1. tetragonal strontium titanium oxide, nickel dopant on a titanium site (Ni_Ti), defect formation energy minimized over growth conditions: r²SCAN with HSE06 band edges (remark: further charges may be stable; By its imaginary polar vibration the perfect crystal would distort at 0 K, and these numbers are for the undistorted form) ΔE_f(q = 0) with the Fermi energy at the VBM 0.69 eV, ΔE_f(q = -1) with the Fermi energy at the VBM 2.18 eV, ΔE_f(q = -2) with the Fermi energy at the VBM 3.56 eV
2. K2AgSbO4 (I-4, no. 82), (001) biaxial strain, ε_∥ = +2%, ε_⊥ = 0: PBEsol E(ε) − E(0) 4.726 meV/atom, average in-plane normal stress (+ tensile, − compressive) 1.996 GPa
3. CdGa2Te2Se2 (C2, no. 5): r²SCAN+rVV10 energy above the convex hull 12 meV/atom, crystal binding energy relative to isolated atoms 3.12 eV/atom, mass density 5.48 g/cm³, formation energy with SOC -0.572 eV/atom
4. Sr2Pt4InSn3 (P-4m2): r2SCAN partial DOS of Sr 4d states at E_F per eV and Sr atom 0.49, partial DOS of Pt 5d states at E_F per eV and Pt atom 0.31, partial DOS of In 5s states at E_F per eV and In atom 0.050, partial DOS of In 5p states at E_F per eV and In atom 0.54, partial DOS of Sn 5s states at E_F per eV and Sn atom 0.057, partial DOS of Sn 5p states at E_F per eV and Sn atom 0.53
5. Sr2BiSbO6 (C2/m, no. 12): r²SCAN shifted to the HSE06 gap with spin–orbit coupling zero-frequency electronic refractive index 2.13, clamped-ion dielectric permittivity ε(∞) 4.56, optical constant n at 589 nm 2.23, Δn (long-wavelength limit) 0.056, birefringence at 589 nm 0.064, Abbe number 15
6. tantalum(V) oxide (Cmcm, no. 63): r²SCAN with spin–orbit coupling VB spin splitting 0.00 meV, coefficient α of the SOC-induced valence-band spin splitting 0.00 eV Å, CB spin splitting 0.00 meV, conduction-band spin-splitting coefficient α 0.00 eV Å
7. Ba3NiON2 (P4/mmm, no. 123): r2SCAN bulk modulus K 68 GPa
8. HfSiTe4 (Cmc2_1, no. 36), (010) facet, top layer Te, then Te and Te, from the bulk band edges: HSE06 surface electron affinity (EA) 3.92 eV
9. Lu(SeO3)Cl (Pnma, no. 62), 300 K: r2SCAN cubic anharmonicity of the forces at classical thermal amplitudes as a percentage of the harmonic term 16, four-phonon share of heat-carrying phonon scattering in per cent 19, tunnelling contribution as a percentage of thermal conductivity 9
10. KScC2O6 (R-3, no. 148): HSE06+BSE E_B of the lowest-lying direct exciton 1.706 eV, E_opt (first bright exciton) 4.836 eV, BSE refractive index at 589 nm 1.795
11. Sr2Ga5Sn (Cmcm, no. 63): r2SCAN plasma frequency 2.98 eV, root-mean-square Fermi velocity 5.17 ×10⁵ m/s, ρ_0 × λ 31.5 ×10⁻¹⁶ Ω m², minimum plasma energy ħω_p 2.54 eV, maximum plasma frequency 3.70 eV, resistivity–mean free path product along the best axis 22.0 ×10⁻¹⁶ Ω m²
12. CuInSiSe4 (I-4, no. 82), 300 K: r²SCAN+rVV10 a-axis lattice thermal conductivity 4.4 W/(m·K), phonon thermal conductivity along b 4.4 W/(m·K), κ_ph ∥ c 6.2 W/(m·K)
13. amorphous Si58C42 at 2.481 g/cm³: r²SCAN+rVV10 (remark: a learned potential made the glass) harmonic heat capacity at 500 K 0.979 J g⁻¹ K⁻¹, harmonic heat capacity at 600 K 1.03 J g⁻¹ K⁻¹
14. Mn3Ge2 (R-3m): r2SCAN partial DOS of Mn 3d states at E_F per eV and Mn atom 0.52, partial DOS of Ge 4s states at E_F per eV and Ge atom 0.016, partial DOS of Ge 4p states at E_F per eV and Ge atom 0.15
15. InAs0.625P0.1875Sb0.1875/Hg0.3125Mg0.6875Se (substrate: GaSb(110)): HSE06 with spin–orbit coupling valence band step from the second layer to the first layer 1.148 eV, computed band gap of the first layer 0.267 eV, computed band gap of the second layer 1.771 eV
16. Cs3BiTe3 (C2/c, no. 15): r²SCAN+rVV10 net spin moment 0.00 μB per atom